Calculated properties

formula & symmetry & method & total spin moment per formula unit [μB] \\
\hline
orthorhombic BFeO4Zn & Pmc21, #26 & r2SCAN+U & 0.00 \\